Task: estimate the PBEsol result for Mn5Fe6Si (space group Immm).
Answer: electronic DOS in a window of about ±0.4 eV centered on the Fermi energy 1.399 states/eV per atom, electron spin polarization in an energy window around E$_{F}$ 63.43 % and maximum spin magnetic moment on a single atom 1.805 μB

Task: estimate the HISS result for neutral zirconium on the platinum site in Zr$_{2}$PtPdCu$_{2}$In$_{2}$ (space group P$\bar{4}$m2, No. 115) (32-atom supercell).
Answer: electronic DOS in a window of about ±0.4 eV centered on the Fermi energy 0.409 states/eV per atom

Q: What does HSE12s give for the scandium hafnium carbide ScHf$_{5}$C$_{6}$ (space group C2/m, No. 12)?
A: The electronic DOS in a window of about ±0.4 eV centered on the Fermi energy is 0.195 states/eV per atom.

Task: estimate the r2SCAN+D3(BJ) result for nitrogen substituting for sulfur (site 5 of 5) in Zr$_{4}$S$_{5}$SeTe$_{2}$ (space group Pm, No. 6) (on 1 of 15 sublattice sites).
Answer: electronic DOS in a window of about ±0.4 eV centered on the Fermi energy 0.133 states/eV per atom

Q: What does HISS give for Hf substituting for Ti (14-fold site) in Ti6BSb2 (space group P-62m) (1 in 18)?
A: The electronic DOS in a window of about ±0.4 eV centered on the Fermi energy is 0.271 states/eV per atom.

Q: What does r2SCAN give for ScNbCN (space group P$\bar{3}$m1, No. 164) (superlattice with 4/4 periodicity)?
A: The electronic DOS in a window of about ±0.4 eV centered on the Fermi energy is 0.277 states/eV per atom.

Q: What does r2SCAN give for lanthanum substituting for strontium (20-fold site) in Sr-Cu compound SrCu$_{3}$ (space group C2/m, No. 12) (on 1 of 9 sublattice sites)?
A: The electronic DOS in a window of about ±0.4 eV centered on the Fermi energy is 0.458 states/eV per atom.

Task: estimate the MS-B86bl result for neutral gallium on the silicon site in platinum gallium silicide PtGaSi (space group P4/nmm, No. 129) (24-atom supercell).
Answer: electronic DOS in a window of about ±0.4 eV centered on the Fermi energy 0.342 states/eV per atom

Q: What does PBEsol give for the copper tungsten selenide CuWSe$_{4}$ (space group P2/c, No. 13)?
A: The electronic DOS in a window of about ±0.4 eV centered on the Fermi energy is 0.565 states/eV per atom.

Q: What does PBEsol give for the W-Pt-Cu-Ni compound W$_{2}$Pt$_{4}$CuNi (space group P4/nmm, No. 129)?
A: The electronic DOS in a window of about ±0.4 eV centered on the Fermi energy is 0.659 states/eV per atom.

Task: estimate the PBEsol result for B$_{7}$N$_{5}$As$_{2}$ (space group I$\bar{4}$m2, No. 119).
Answer: electronic DOS in a window of about ±0.4 eV centered on the Fermi energy 0.054 states/eV per atom

Task: estimate the mTASK result for NbGeSi2O8 (space group Pm).
Answer: electronic DOS in a window of about ±0.4 eV centered on the Fermi energy 0.090 states/eV per atom